First-principles data

Q: What does GGA-PBEsol give for Al₄SiO₄ [Cmc2₁, no. 36]?
A: The volume of the conventional unit cell is 561.8 Å³, the number of formula units Z is 4 and the volume per atom is 15.60 Å³.

Q: What does vdW-DF3-opt2 give for ZrSiTe₄ [Cmc2₁, no. 36]?
A: The unit cell volume (Z = 4) is 686.4 Å³.

Task: estimate the GGA-PBEsol result for cubic RbGeBr₃ (remark: doubtful).
Answer: conventional cell volume (Z = 1) 160.1 Å³ and volume per atom 32.02 Å³

Task: estimate the GGA-PBEsol result for MnFe₃Co₄B₄ [Amm2, no. 38].
Answer: unit cell volume 203.7 Å³ and number of atoms in the cell 24

Q: What does r²SCAN give for Na₂BeP [P4/nmm, no. 129]?
A: The unit cell volume is 163.6 Å³, the number of formula units Z is 2 and the volume per atom is 20.45 Å³.

Task: estimate the r²SCAN+D3(BJ)-ATM result for YIn4N5 [I-4m2].
Answer: unit-cell volume (20 atoms) 320.0 Å³

Task: estimate the HSE06+D3 result for Sr₃Cu₂Sc₂O₅S₂ [I4/mmm, no. 139].
Answer: unit cell volume 411.3 Å³, number of atoms in the cell 28 and volume per atom 14.69 Å³

Q: What does HSE give for CaV₂O₅ [Pmmn, no. 59]?
A: The unit cell volume (16 atoms) is 201.9 Å³.

Q: What does SevenNet-l3i5 (machine-learned potential) give for Hf₂ZrTiSe₈ [I-4, no. 82]?
A: The unit cell volume (24 atoms) is 572.9 Å³ and the volume per atom is 23.87 Å³.

Task: estimate the PET-OMat-S (machine-learned potential) result for Hf₃ZrC₂S₂ [P-3m1, no. 164].
Answer: conventional cell volume 241.7 Å³, number of atoms in the cell 16 and volume per atom 15.11 Å³

Q: What does r²SCAN+rVV10 give for KPd₃Se₃ [Imma, no. 74]?
A: The conventional cell volume (28 atoms) is 670.9 Å³.

Q: What does r²SCAN give for body-centered tetragonal Sn [I4/mmm, no. 139]?
A: The volume of the unit cell (2 atoms) is 54.27 Å³.

Task: estimate the HSE result for Ti2WNi [Immm].
Answer: volume of the unit cell (Z = 2) 115.6 Å³

Task: estimate the GGA-PBEsol result for rocksalt SnTe.
Answer: volume of the conventional unit cell (8 atoms) 248.8 Å³

Q: What does r²SCAN give for PdAu₆Ga [I4/mmm, no. 139]?
A: The volume of the unit cell (16 atoms) is 270.7 Å³.

Task: estimate the LDA result for GaInAs₂ [P-4m2, no. 115].
Answer: volume of the unit cell 197.8 Å³, number of formula units Z 2 and volume per atom 24.73 Å³

Q: What does HSE give for RbGdSeS [P2/m, no. 10]?
A: The unit cell volume (8 atoms) is 239.1 Å³.

Task: estimate the r²SCAN result for InSbPAs [Pmm2, no. 25] (remark: doubtful: it relaxed to a cell whose proportions differ from the given one's by over 8%).
Answer: unit cell volume 96.47 Å³ and number of formula units Z 1

Task: estimate the GGA-PBE result for HfZrC2 [P4/mmm].
Answer: conventional cell volume 51.23 Å³, number of formula units Z 1 and volume per atom 12.81 Å³

Q: What does r²SCAN give for Li₅Mn₃Sb₄ [I-42m, no. 121]?
A: The conventional cell volume is 543.6 Å³, the number of formula units Z is 2 and the volume per atom is 22.65 Å³.

Task: estimate the GGA-PBEsol result for MnPt₄Co₅ [P4/m, no. 83].
Answer: unit cell volume 126.1 Å³ and number of atoms in the cell 10

Task: estimate the r²SCAN result for Sr₂GaGe₃ [Cm, no. 8].
Answer: conventional cell volume 303.0 Å³ and number of atoms in the cell 12

Task: estimate the r²SCAN+rVV10 result for fluorite-type SrCl₂.
Answer: cell volume (Z = 4) 335.6 Å³

Q: What does r²SCAN give for Sr₂N [R-3m, no. 166]?
A: The volume of the conventional unit cell (hexagonal axes, 9 atoms) is 268.8 Å³.